r²SCAN+rVV10 predicts that trigonal Mg2MnAs2 (P-3m1) has a cell volume (Z = 1) of 102.6 Å³ and a volume per atom of 20.52 Å³.
SCAN+rVV10 predicts that rhombohedral Pd3Se2 (R32) has a cell volume (hexagonal axes) of 276.1 Å³ and a number of atoms in the cell of 15.